Crystal	Symmetry	Theory	Average distance from the Hf site to its 6 nearest neighbors [angstrom]
GeHf3O8	P2/m	r2SCAN meta-GGA	2.070